At the r2SCAN level, Ta2Nb2Ru (I4/mmm) shows a bulk resistivity times mean free path along the axis where the product is largest of 24.3 ×10⁻¹⁶ Ω m².

At the PET-MAD-S 1.6 (machine-learned potential) level, Ca2NF (Fd-3m) shows a ΔHf of -2.3 eV atom⁻¹.

According to r2SCAN+rVV10, the (10-14) face of Pt2BP7F24 (R3m) has a surface energy of 0.1 J/m².

According to r2SCAN+rVV10, glassy yttrium aluminum hafnium oxide (Al/(Y+Al+Hf) = 0.38, Hf/(Y+Al+Hf) = 0.07) (remark: a learned potential made the glass) has a mass per unit volume of 4.909 g/cm³, a modulus of elasticity in tension of 129.335 GPa, a mean coordination of the cations of 5.643, an average bond length of 2.140 Å and a formation energy per atom of -3.630 eV atom⁻¹.

At the r2SCAN+U level, FeAlF5 (Immm) shows a distance to the convex hull of 16 meV atom⁻¹ and a crystal density of 3.57 g/cm³.

At the r2SCAN level, TiVMn2 (P4/mmm) shows an on-site magnetic moment m_Ti of -0.95 μ_B, an on-site magnetic moment m_V of -1.81 μ_B and an on-site magnetic moment m_Mn of 2.31 μ_B.

At the r2SCAN level, PdAl3 (P21/m) shows a charge-current spin polarization Pj (majority spin positive) of 0.00 %, a lowest Drude plasma frequency in any crystal direction of 4.24 eV, a largest plasma energy ħω_p along any direction of 6.77 eV, a resistivity–MFP product of 14.8 10⁻¹⁶ Ω m², a (ρλ)_min (best transport axis) of 9.8 10⁻¹⁶ Ω m² and a ρλ figure of merit along the least favorable axis of 20.0 10⁻¹⁶ Ω m².

At the r2SCAN level, NaBaBO3 (C2/m) shows a vibrational free energy at 50 K of 77 meV atom⁻¹, a vibrational free energy at 100 K of 75 meV atom⁻¹, a vibrational free energy at 200 K of 63 meV atom⁻¹, a vibrational free energy at 298 K of 43 meV atom⁻¹, a vibrational free energy at 600 K of -51 meV atom⁻¹ and a vibrational free energy at 1000 K of -228 meV atom⁻¹.

At the PBEsol level, KBaBiZrO6 (F-43m) shows a modulus of elasticity in shear of 89 GPa and a modulus of elasticity in tension of 221 GPa.

According to HSE06, the vacancy-In pair (Vac_Ga–In_Ga) in alpha-gallium nitride (remark: In_Ga–v_Ga can rearrange into a lower defect; shallow levels aren't counted) has a most negative stable charge state of -3 e.

According to r2SCAN + SOC, electrons in the conduction band of Te2O3F2 (P-1) has a Seebeck coefficient at 900 K and a carrier concentration of 1e+18 cm⁻³ of -727 μV K⁻¹, a Seebeck coefficient at 900 K and a carrier concentration of 1e+19 cm⁻³ of -529 μV K⁻¹, a Seebeck coefficient at 900 K and a carrier concentration of 1e+20 cm⁻³ of -333 μV K⁻¹ and a Seebeck coefficient at 900 K and a carrier concentration of 1e+21 cm⁻³ of -148 μV K⁻¹.

According to r2SCAN shifted to the HSE06 gap, LiNpSe2 (R-3m) has a zero-frequency electronic refractive index of 2.71, a high-frequency dielectric constant of 7.34, a refractive index at 589 nm of 3.03, a birefringence Δn at long wavelengths of 0.555, a double refraction for 589 nm light of 1.071 and an energy at which direct absorption first reaches 1 per micrometre of 1.53 eV.

At the r2SCAN level, Zn3BeSe4 (P-43m) shows a Fröhlich α (electrons) of 0.415, a polaron binding energy E_pol (electron) of 15 meV, a conduction-band polaron mass of 0.17 m_e, a Fröhlich α (holes) of 0.911, a hole polaron stabilization energy of 33 meV and a m_pol (holes) of 0.95 m_e.

At the r2SCAN level, Ba2Ga2Al (C2/m) shows a modulus of elasticity in shear of 18.7 GPa, a modulus of elasticity in tension of 46.5 GPa, a Poisson's ratio (μ) of 0.25, a crystal density of 4.92 g/cm³, a hydrostatic bulk modulus of 30.1 GPa and a universal elastic anisotropy index of 1.4.

At the HSE06 level, Mg3ZnSe2S2 (Cmm2) (1:1 superlattice) shows a volume per atom of 24 Å³ per atom.

At the r2SCAN level, CaLu2O4 (Fd-3m) shows a pressure derivative of the average refractive index (dn/dP) of 1.67 10⁻³ per GPa, a highest photoelastic stress coefficient of 2.55 per TPa, a maximum M2 (longitudinal acoustic mode) of 0.48 10⁻¹⁵ s³/kg and a max. Brillouin FOM (n⁷p²/ρv) of 26.6 10⁻⁹ m² s/kg.